{"compound": "NaAlGe2O6", "space_group": "C2, no. 5", "method": "r²SCAN", "net magnetic moment [μB/formula unit]": 0.00}
{"compound": "Na2HgGe", "space_group": "Cmcm, no. 63", "method": "r²SCAN", "magnetic moment [μB per formula unit]": 0.00}
{"compound": "SrY2NiO5", "space_group": "C2/c, no. 15", "method": "r2SCAN+U", "net magnetic moment [μB per formula unit]": 0.00}
{"compound": "YbNiC2", "space_group": "Amm2, no. 38", "method": "DFT-LDA", "remark": "4f moments left out", "net moment m per formula unit [μB]": 0.00}